Q: What does r2SCAN give for CuAgZnAl in P4mm?
A: The formation energy is -0.1 eV per atom.

Task: estimate the r2SCAN result for Ba4RhIn in C2/c.
Answer: formation energy -0.3 eV per atom